Simulation summary

Crystal; Space group; Functional; Remark; net magnetisation [μB per formula unit]
Al2CuPt2CoTi2; P-4m2, tetragonal; r2SCAN; not the ground state; 2.10
Cu2Ca3O4F2; I4/mmm, tetragonal; r2SCAN; -; 0.00
CsPd5GaTe2; P4/mmm; r2SCAN+rVV10; -; 0.00
AuAg2TlS2; C2/m, monoclinic; r2SCAN+rVV10; -; 0.00
CrLaCl2F4; I4/mmm, tetragonal; r2SCAN; another spin order may be lower; 3.00
GaMgAgY3K3Se3S6; P1, triclinic; r2SCAN; -; 0.00
CsBSe3; P2_1/c, monoclinic; r2SCAN+rVV10; -; 0.00
CeHBrCl; P-6m2, hexagonal; r2SCAN+rVV10; -; 0.00
FeGd3O6; Cmc2_1, orthorhombic; r2SCAN+rVV10; the magnetic order is undecided; 9.0
ThGd2SrAs4; P2/c, monoclinic; r2SCAN; the magnetic order is undecided; 0.00
Al4Mn; I4/m, tetragonal; PBEsol; other calculations of this phase find no net moment; 1.32
PbBi; P4/mmm; PBEsol; -; 0.00
Cs2MnGaO8H4; I-4, tetragonal; r2SCAN+rVV10; -; 0.00
3R-molybdenum diselenide; -; r2SCAN+rVV10; -; 0.00
CoAuLi2O4; Pm, monoclinic; LDA; -; 0.00
Ga2Si3O7; Cmc2_1, orthorhombic; r2SCAN+rVV10; -; 0.00